DFT results

compound, space group, theory, result
Cd₂SnPbBi₄, I4̄, HISS, volume of the unit cell (Z = 2) 610.0 Å³; volume per atom 38.13 Å³
NaHSe, P21/m, BEEF-vdW, cell volume (6 atoms) 121.0 Å³
PtAgCu₂, R3̄m, EAM (force field), volume of the unit cell (hexagonal axes) 331.6 Å³; number of formula units Z 6
TiWAl₄, Amm2, EAM (force field), unit cell volume 204.6 Å³; number of formula units Z 2
RbAgMg₂Sb₂, P4mm, MS-B86bl, volume of the unit cell 195.8 Å³; number of atoms in the cell 6
WMoS2Se2, Cm, r2SCAN+D3(BJ), cell volume 461.9 Å³; number of formula units Z 4; volume per atom 19.24 Å³
NbNiRh₂, R3̄m, DFT-r2SCAN, cell volume (hexagonal axes) 497.2 Å³; number of formula units Z 9; volume per atom 13.81 Å³
Sr₂FeH₆, Fm3̄m, DFT-r2SCAN, volume of the unit cell 405.7 Å³; number of formula units Z 4; volume per atom 11.27 Å³